Calculated properties

MgNiSi in Pnma, #62 was studied in DFT-r2SCAN, where its total magnetic moment equals 0.00 μB/formula unit.

Within DFT-PBEsol, PaC in Fm-3m is found to have a total magnetic moment of 0.00 μB/formula unit.

CsZr4Ga2Sb2 in Cmmm, #65 was studied in DFT-r2SCAN, where its total magnetic moment equals 0.00 μB/formula unit.

Within DFT-PBEsol, CoNiSi4 in R-3m is found to have a total magnetic moment of 0.00 μB/formula unit.

CuHg2InSe4 in I-42m was studied in DFT-r2SCAN, where its total magnetic moment equals 0.00 μB/formula unit.

Within DFT-HSE06, YAgS2 in I41md is found to have a total magnetic moment of 0.00 μB/formula unit.

Within DFT-r2SCAN, YAgSn in P63mc, #186 is found to have a total magnetic moment of 0.00 μB/formula unit.

VCu3 in P63/mmc, #194 was studied in HISS (remark: not the ground state), where its total magnetic moment equals 2.93 μB/formula unit.

Within DFT-r2SCAN, SrAgBi2O6 in Cmmm, #65 is found to have a total magnetic moment of 0.00 μB/formula unit.

BiHB2O5 in P1, #1 was studied in DFT-r2SCAN, where its total magnetic moment equals 0.00 μB/formula unit.

Within DFT-PBE, MnBiSbTe4 in R3m (remark: another spin order may be lower) is found to have a total magnetic moment of 5.00 μB/formula unit.

Within DFT-r2SCAN, Ti2W4CdBi2 in I4/mmm, #139 is found to have a total magnetic moment of 0.00 μB/formula unit.

Within PBE+U, Na4Cr3Mn3O12 in F222, #22 (remark: another spin order may be lower) is found to have a total magnetic moment of 19.01 μB/formula unit.

Within DFT-r2SCAN, CaCu6O8 in Fm-3m, #225 is found to have a total magnetic moment of 0.78 μB/formula unit.

LaPtAl2Si in I4mm was studied in DFT-PBE, where its total magnetic moment equals 0.00 μB/formula unit.

HfCo3Zn2 in P4/mmm was studied in HSEsol (remark: doubtful: the cell isn't fully relaxed; another spin order may be lower), where its total magnetic moment equals 4.22 μB/formula unit.

Within r2SCAN+U, clinopyroxene MnGeO3 is found to have a total magnetic moment of 0.00 μB/formula unit.

NaLiZnTe2 in P3m1, #156 was studied in r2SCAN+rVV10, where its total magnetic moment equals 0.00 μB/formula unit.

Within r2SCAN+U, HgMnO3 in P-1, #2 is found to have a total magnetic moment of 0.00 μB/formula unit.

Mn3Ni2Be4Tl in I4/mmm, #139 was studied in r2SCAN+rVV10, where its total magnetic moment equals 0.00 μB/formula unit.

NaBeB6 in R-3m was studied in DFT-PBE, where its total magnetic moment equals 0.00 μB/formula unit.

hexagonal BaTcO3 was studied in r2SCAN+rVV10, where its total magnetic moment equals 0.00 μB/formula unit.

Within DFT-r2SCAN, double perovskite Cs2NaScF6 is found to have a total magnetic moment of 0.00 μB/formula unit.

Fe5Ir in Cmmm, #65 was studied in rev-vdW-DF2, where its total magnetic moment equals 13.41 μB/formula unit.

Within DFT-r2SCAN, NiRh2S2 in Ibam, #72 is found to have a total magnetic moment of 0.00 μB/formula unit.

Ba3SrCu2Se4 in P21/m, #11 was studied in DFT-r2SCAN, where its total magnetic moment equals 0.00 μB/formula unit.

Ru2SiO6 in Pnma, #62 was studied in DFT-r2SCAN, where its total magnetic moment equals 0.00 μB/formula unit.

Be2GeSiP4 in I-42m, #121 was studied in HSE06+D3, where its total magnetic moment equals 0.00 μB/formula unit.

Sc2SiTe in I41/amd, #141 was studied in DFT-HSE06, where its total magnetic moment equals 0.00 μB/formula unit.

Within r2SCAN+rVV10, Hf2ZrO in Cc is found to have a total magnetic moment of 0.00 μB/formula unit.

Within DFT (LDA), Hf2Co4AgAu in I4/mmm, #139 (remark: another spin order may be lower) is found to have a total magnetic moment of 1.51 μB/formula unit.

TiMnFePt in Pmmm, #47 was studied in r2SCAN+SOC (remark: doubtful; another spin order may be lower), where its total magnetic moment equals 4.83 μB/formula unit.